{"compound": "VAgAu", "space_group": "C2/m", "system": "2 + 2 superlattice", "method": "r2SCAN", "mean nearest-neighbour (NN) distance of gold for a coordination number of 12 [Å]": 2.862, "mean nearest-neighbour (NN) distance of silver for a coordination number of 12 [Å]": 2.867}